MoP2O7 [C2/c] by r2SCAN+U => site moments (Mo) 1.13 μB
PbC4O4 [I4_1/amd], neutral C vacancy (3-fold site), 36-atom cell by HISS => calculated widest gap near the Fermi level 3.906 eV, calculated gap between filled and empty levels 3.906 eV, net spin moment of the cell 2 μB, largest spin moment on one atom 0.737 μB
9R-BaSiO3, -1.5% biaxial strain in the (0001) plane by r²SCAN => electron effective mass 0.43 electron masses
Cs5Te3 [I4/m] by G0W0 with spin-orbit coupling => calculated band gap 2.2 eV
Mo3NiRh4 [I4/mmm] by r²SCAN => formation energy -0.2 eV per atom
Mo3Cr3Si2 [R32] by r²SCAN => absorption of a small sphere in water (400 to 700 nm) 8.7 μm²/μm³, absorption of a small sphere in water (700 to 1350 nm) 3.4 μm²/μm³
BaAs3 [C2/m], +1.6% biaxial strain in the (001) plane by GGA-PBEsol => lowest optical phonon at the zone centre (negative if imaginary) 46.14 cm⁻¹
α-Ga4GeO8 [C2/m], H at an interstitial site by r2SCAN with HSE06 band edges => transition level above valence band (+1/-1) 3.92 eV, transition level below conduction band (+1/-1) 0.33 eV
Ca2CeThP4 [P2/m] by HSE => calculated least direct gap 0.98 eV, calculated band gap with spin-orbit coupling 0.94 eV, calculated least direct gap with spin-orbit coupling 0.95 eV
Mg2Pt3O8 [R-3m] by r²SCAN => calculated band gap 2.2 eV
BaPb4S5 [Immm] by HSE => formation energy -0.9 eV per atom
Ca3Sn2N2 [I4/mmm] by r²SCAN => shear modulus 47.0 GPa, Young's modulus 114 GPa, Poisson ratio 0.22, density 4.57 g/cm³, hydrostatic bulk modulus 65.9 GPa, universal anisotropy index 0.08
Lu2InSe [R-3m] by GGA-PBEsol => elastic Debye temperature 226.2 K
BaI2 [P-62m], at 300 K by r2SCAN+rVV10 => lattice thermal conductivity 0.40 W/(m K), isotopically pure lattice thermal conductivity 0.40 W/(m K), lattice thermal conductivity in 100 nm grains 0.37 W/(m K), lattice thermal diffusivity 0.40 mm²/s, isochoric heat capacity 0.99 MJ/(m³ K), heat capacity weighted anharmonic linewidth percent of frequency 6.9
Sr4MgRh [C2/c] by r²SCAN => states at the Fermi level per eV per atom of its element (Sr 4d) 0.69, states at the Fermi level per eV per atom of its element (Rh 4d) 0.22
Ag2InAlO4 [P-3m1], N on the O site, site 2d at 1/3 2/3 0.09, in equilibrium with the phases into which the crystal would decompose by r2SCAN with HSE06 band edges (remark: further charges may be stable) => formation energy with Fermi level in mid gap 5.02 eV
orthorhombic YF3 [Pnma] by GGA-PBEsol => calculated band gap 7.9 eV
HgCd2O3 [Imm2], valence-band holes by r2SCAN + SOC (remark: The undoped crystal's own electrons and holes change the coefficient by 10 μV/K or more up to 10²⁰ per cm³ at 300 K, up to 10²⁰ at 600 K and up to 10²¹ at 900 K, and the second set's often at heavier doping and lower temperature too. Those values, of which some even have their sign reversed, hang on the gap, and on giving electrons and holes the same relaxation time. r2SCAN usually makes a gap too narrow. HSE06 gives these bands a gap of 0.29 eV) => highest power factor over relaxation time (300 K) 15 ×10¹⁰ W/(m K² s), highest power factor over relaxation time (600 K) 39 ×10¹⁰ W/(m K² s), highest power factor over relaxation time (900 K) 50 ×10¹⁰ W/(m K² s)
BaAlBO4 [R3] by r²SCAN => magnetic moment 0.0 μB per atom
CaAu3Sn3 [P21/m], (010) surface, 4.7 Å film by GGA-PBEsol (remark: doubtful) => work function 3.3 eV
C16H8F4I2N4 [P-1] by r2SCAN+rVV10 => gap slope with pressure -138 meV/GPa, calculated gap slope with log volume 1.65 eV, calculated least direct gap slope with log volume 1.64 eV, hydrostatic bulk modulus 12.0 GPa
Dy4CrGa12 [Im-3m] by r²SCAN => elastic constant (C11) 145 GPa, elastic constant (C12) 48.9 GPa, elastic constant (C44) 52.8 GPa
CuSb [P6_3/mmc], (11-22) surface plane by r²SCAN => work function 4.6 eV
Ag3Cr3TiS8 [Cm] by r²SCAN => electrons per atom (filled shells, S 3p) 4.7, band centre from the valence band top (filled shells, S 3p) -3.20 eV
PdCu2Au2Zn2 [C2/m] by r²SCAN (remark: metallic, and in good metals electrons carry most of the heat) => bulk over shear modulus 4.65, longitudinal sound speed 3.89 km/s, transverse sound speed 1.59 km/s, mean sound speed 1.80 km/s, Debye temperature 220 K, minimum lattice thermal conductivity 0.67 W/(m K)
SnSb11 [P3m1] by r2SCAN+rVV10 => interband ε2 (3 eV) 12, interband ε2 (5 eV) 4.9
melt-quenched amorphous Si9O (ρ = 2.385 g/cm³) by r2SCAN+rVV10 (remark: a learned potential made the glass) => Young's modulus 114.763 GPa, mean bond length 2.274 Å, formation energy -0.153 eV/atom, pressure 1.462 GPa
Mg4CuAg2 [R-3m] by SevenNet-0 (machine-learned potential) => volume 19 Å³ per atom
GeClBr [Pmn2_1], Au on the Ge site, 1 in 8 by r2SCAN+rVV10 => substitution energy 1.6 eV
TaN on ZnTe(001) by r2SCAN with HSE06 band edges (remark: this method failed a lab check: a barrier's change between two contacts on one III–V crystal; this method failed a lab check: a barrier's change between two nitrides or other such compounds on Si or Ge) => electron barrier 1.37 eV, hole barrier 0.589 eV
MnIr2Ga4 [R-3m] by r²SCAN => elastic constant (C11) 262 GPa, elastic constant (C12) 154 GPa, elastic constant (C13) 94.4 GPa, elastic constant (C33) 271 GPa, elastic constant (C44) 47.6 GPa, elastic constant (C14) -10.5 GPa
La0.5Gd1.5O3 [P-3m1], random alloy by r²SCAN => volume 15 Å³ per atom